HfCrPt4 (Pmmm)
functional: PET-OMat-S (machine-learned potential)
remark: not the ground state
lowest zone-centre optic mode frequency (negative when imaginary): 56.87 cm⁻¹

rhombohedral KBiSeTe (R3m, No. 160)
functional: GGA-PBEsol
cell volume per atom: 33 A^3/atom

CaCrO4 (I41/amd), Li on Ca's site
functional: r2SCAN with HSE06 band edges
remark: further charges may be stable
full width at half maximum of the emission band at 300 K for electron capture at charge 0: 0.48 eV

Zn3Sn (P-1)
functional: r²SCAN
imaginary part of the interband dielectric function at 3 eV: 13
imaginary part of the interband dielectric function at 5 eV: 2.2

K2ZnGeTe4 (I-42m)
functional: r2SCAN+rVV10
rigidity modulus: 14 GPa
modulus of elasticity in tension: 36 GPa

rock-salt NiO
functional: r2SCAN+U
magnetic moment: 0.0 Bohr magnetons per atom

tetragonal PtCuAuIn (I-4m2, No. 119)
functional: r²SCAN
Pt-5d N(EF) per eV per Pt atom: 0.22
Cu-3d N(EF) per eV per Cu atom: 0.087
Au-5d N(EF) per eV per Au atom: 0.10
In-5s N(EF) per eV per In atom: 0.079
In-5p N(EF) per eV per In atom: 0.38

cubic ThSe(100)/cubic Cu(111) interface
functional: r2SCAN+rVV10
separation work: 1.98 J m⁻²
minimum distance across the interface d_min: 2.66 angstrom
junction contact potential: -2.36 eV

trigonal NbVGaC (P-3m1, No. 164)
functional: r²SCAN
average Bader charge of Nb: 1.23 e
average Bader charge of V: 1.24 e
average Bader charge of Ga: -0.65 e
average Bader charge of C: -1.83 e

C11H10AgN3O3 (P2/c)
functional: r2SCAN+rVV10
elastic modulus c46: 0.3 GPa

orthorhombic VS (Cmcm, No. 63), S 2p3/2
functional: HSE
electron binding energy with the valence band edge Ev taken as zero: 161.23 eV

hexagonal BaAl(BO3)F2 (P-62c, No. 190), O antisite on the F site, in the growth environment that most promotes this defect
functional: r2SCAN with HSE06 band edges
formation energy at the VBM for charge state +1: 0.06 eV
formation energy at the VBM for charge state 0: 1.72 eV
formation energy at the VBM for charge state -1: 4.63 eV

tetragonal BaZn3Ga (I4mm, No. 107)
functional: PET-OMat-S (machine-learned potential)
remark: without LO-TO splitting
highest optical phonon frequency at Γ: 158 cm⁻¹

diamond cubic Si (Fd-3m), P on Si's site next to Sb on Si's site
functional: HSE
Eb (Fermi level at the valence band maximum, positive if bound): -0.58 eV
Eb (Fermi level in the middle of the gap, positive if bound): -0.58 eV
Eb (Fermi level at the conduction band minimum, positive if bound): 0.21 eV
Eb (neutral defects, positive if bound): 0.21 eV

orthorhombic K2TiTeS2 (Cmcm, No. 63)
functional: r2SCAN+rVV10
elastic modulus c11: 34.7 GPa
elastic modulus c12: 16.0 GPa
elastic modulus c13: 10.4 GPa
elastic modulus c22: 49.3 GPa
elastic modulus c23: 19.5 GPa
elastic modulus c33: 77.3 GPa

Ca3MgSi2O8 (P21/c)
functional: HSE
theoretical band gap: 6.8 eV

Ca3NiCl8 (R-3m)
functional: HSE
maximum absolute site-projected moment within Ni spheres: 1.72 μB

triclinic Ge3SbO4F3 (P1, No. 1), at the lattice parameters of Ge3PO4F3
functional: GGA-PBEsol
electron band mass: 1.46 mₑ

tetragonal MgZrZn (I4mm, No. 107)
functional: r²SCAN
rigidity modulus: 43.6 GPa
modulus of elasticity in tension: 109 GPa
Poisson's ratio ν: 0.25
calculated density: 5.17 g/cc
bulk modulus: 73.0 GPa
universal elastic anisotropy index: 1.2

orthorhombic Zr2AuZn (Fmmm, No. 69)
functional: GGA-PBEsol
electronic DOS in a window of about ±0.4 eV centered on the Fermi energy: 0.910 states/eV per atom

monoclinic Y3Pt4Ge6 (P2_1/m, No. 11), (102) surface plane
functional: r²SCAN
work function φ: 4.5 eV

monoclinic K2MgPa2Se6 (C2/m, No. 12)
functional: HSE
theoretical band gap: 2.2 eV

4H-SiC, defect pair of O at an interstitial site and O at an interstitial site
functional: HSE
remark: O_i–O_i(+2) can rearrange into a lower defect
metastable ε(2+/1+) − Ev: 0.73 eV
metastable Ec − ε(2+/1+): 2.41 eV

rhombohedral Mn3FeSi4 (R3, No. 146), double counting: fixed, bands: r2scan, kelvin: 600, wavelength: 5000
functional: r2SCAN+DMFT at 600 K with a fixed double counting, paramagnetic, from the conductivity under 0.5 eV
ħω_p (DMFT, σ(ω) integrated from 0 to 0.5 eV): 2.95 eV